DFT results

Task: estimate the DFT (r2SCAN) result for La2Ir4ZnSi3 (space group P-4m2).
Answer: interband ε2 (0.5 eV) 38, interband ε2 (0.75 eV) 28, interband ε2 (1 eV) 27, interband ε2 (1.25 eV) 22, interband ε2 (1.5 eV) 24 and interband ε2 (2 eV) 20